DFT results

1. GaGeO3 in P-31m: HSE06 calculated direct gap Eg^dir 3.86 eV
2. O9P2Sr2Ti in Cc: r²SCAN calculated direct gap Eg^dir 3.28 eV